CuNi2P2O8 in P21/c
functional: r²SCAN+U
unit cell volume: 283.1 Å³
number of formula units Z: 2
volume per atom: 10.89 Å³

ZnCuPtNb in F-43m
functional: r2SCAN
unit-cell volume: 235.7 Å³
number of atoms in the cell: 16

Sn3TiS7Se in R3m
functional: HSE06
volume of the conventional unit cell (hexagonal axes): 834.0 Å³
number of atoms in the cell: 36

cubic perovskite PaBaO3
functional: r2SCAN
unit cell volume: 90.55 Å³
number of atoms in the cell: 5
volume per atom: 18.11 Å³

InGa2 in I4/mmm
functional: r²SCAN+SOC
remark: doubtful: the k-mesh, or the interpolation on it, may be too coarse
unit cell volume: 125.4 Å³
number of atoms in the cell: 6
volume per atom: 20.90 Å³

Hf6SnBi2 in P-62m
functional: r²SCAN+SOC
volume of the unit cell (9 atoms): 204.5 Å³

CdY in Pm-3m
functional: LDA
unit cell volume: 48.16 Å³
number of atoms in the cell: 2

half-Heusler BiCuMg
functional: PET-OMat-S (machine-learned potential)
cell volume V (12 atoms): 265.8 Å³

IrLi2CuH6 in P-3m1
functional: SG4
volume of the conventional unit cell (10 atoms): 93.83 Å³

Al2CS in R3m
functional: LDA
volume of the unit cell (hexagonal axes): 178.2 Å³
number of atoms in the cell: 12

ZrMn11Si16O48 in C222
functional: r²SCAN+U+rVV10
unit-cell volume (Z = 2): 1596 Å³
volume per atom: 10.50 Å³

VTa3S10 in Cm
functional: PET-MAD-S 1.6 (machine-learned potential)
cell volume V: 708.1 Å³
number of formula units Z: 2

Sn3Ge5 in Cm
functional: optB88-vdW
conventional cell volume: 458.7 Å³
number of formula units Z: 2

Hf2SnSe4Te2 in C2/m
functional: rVV10
volume of the unit cell (Z = 2): 514.8 Å³

YLa3Si8 in P6/mmm
functional: r2SCAN
unit cell volume (Z = 1): 252.8 Å³

Rh2ZrSr in P4/mmm
functional: HSE06
unit-cell volume (4 atoms): 80.74 Å³

Tl2GaIn2Sb5 in Imm2
functional: MACE-MPA-0 (machine-learned potential)
volume of the conventional unit cell (20 atoms): 710.0 Å³

orthorhombic tridymite (SiO2) in C2221
functional: HSE06
cell volume: 371.8 Å³
number of formula units Z: 8
volume per atom: 15.49 Å³

In2K2SiGe3O12 in P1
functional: SevenNet-0 (machine-learned potential)
volume of the conventional unit cell (20 atoms): 274.5 Å³

half-Heusler PtMgSb
functional: r2SCAN
unit cell volume: 249.2 Å³
number of atoms in the cell: 12
volume per atom: 20.77 Å³

AlZnBaSi2 in I-4m2
functional: PBEsol
unit cell volume: 202.6 Å³
number of atoms in the cell: 10
volume per atom: 20.26 Å³

Zn6NdBa2 in Imma
functional: r2SCAN
unit-cell volume (Z = 4): 869.4 Å³
volume per atom: 24.15 Å³

ZnCdMg2Te4 in Cm
functional: r²SCAN+rVV10
volume of the conventional unit cell (16 atoms): 516.5 Å³

SnSi3Ge4 in Pm
functional: r2SCAN
unit cell volume: 183.6 Å³
number of formula units Z: 1
volume per atom: 22.95 Å³

B20 nickel monosilicide in P213
functional: r2SCAN
unit cell volume: 89.00 Å³
number of formula units Z: 4

Zn2MgCdO4 in Pm
functional: MACE-MPA-0 (machine-learned potential)
unit cell volume: 107.1 Å³
number of formula units Z: 1

In5B2P4As3 in R3m
functional: PET-OMat-S (machine-learned potential)
unit cell volume (hexagonal axes): 984.0 Å³
number of atoms in the cell: 42

SnCo4P in P-6m2
functional: SevenNet-0 (machine-learned potential)
unit cell volume: 73.43 Å³
number of atoms in the cell: 6

Sn2Ca6NF in Fm-3m
functional: B3PW91
cell volume: 948.5 Å³
number of atoms in the cell: 40

Hf3SiN2 in P63/mmc
functional: r2SCAN
unit cell volume: 163.9 Å³
number of formula units Z: 2

TiS in P63/mmc
functional: PET-MAD-S 1.6 (machine-learned potential)
unit cell volume (4 atoms): 59.65 Å³

ordered Hf0.5Ti0.5O2 in I-4m2
functional: MACE-MPA-0 (machine-learned potential)
volume of the unit cell (12 atoms): 156.2 Å³